Computed values

According to r²SCAN, YGa2 on InP(110) has an interfacial energy of -0.06 J m-2. At the r2SCAN+U+rVV10 level, tetragonal Cs$_3$MnI$_5$ (cesium manganese iodide) (space group No. 140) shows a manganese site moment of 4.50 μB.